Computed values

SG4 run on AuGe4P2 [C2/m] finished: density of states within about 0.2 eV of the Fermi level = 0.292 states/eV per atom
DFT-LDA run on HfRhNiSn [F4̄3m, no. 216] finished: density of states within about 0.2 eV of the Fermi level = 0.668 states/eV per atom, mean Fermi velocity = 3.438 10⁵ m/s
PBEsol+D3(BJ) run on AlSnSe3 [P-31m], on the lattice of InSnSe3 finished: density of states within about 0.2 eV of the Fermi level = 0.074 states/eV per atom
HSE06 hybrid DFT run on CuNb₂S₅O [P1, no. 1], +3% strain applied along the [010] axis finished: density of states within about 0.2 eV of the Fermi level = 0.206 states/eV per atom, energy relative to the unstrained cell = 2.937 meV/atom, uniaxial stress, positive in tension = 1.487 GPa
r2SCAN+D3(BJ) run on MgYPd₂ [P4/mmm, no. 123] finished: density of states within about 0.2 eV of the Fermi level = 0.366 states/eV per atom, mean Fermi velocity = 7.244 10⁵ m/s
HSE06 hybrid DFT run on A15 Mo₃Si [Pm3̄n, no. 223], uniaxial [001] strain of -4.5%, laterally clamped (remark: doubtful) finished: density of states within about 0.2 eV of the Fermi level = 0.353 states/eV per atom
r2SCAN+rVV10 run on CaLaAu₂As₂ [P3̄m1, no. 164] finished: density of states within about 0.2 eV of the Fermi level = 0.362 states/eV per atom
DFT (PBEsol) run on SnSi₄C [Imm2, no. 44] finished: density of states within about 0.2 eV of the Fermi level = 0.243 states/eV per atom